Computed values

Within r2SCAN+U, CuLiO<sub>2</sub> in P2<sub>1</sub>/c is found to have an energy of formation of -1.21 eV/atom.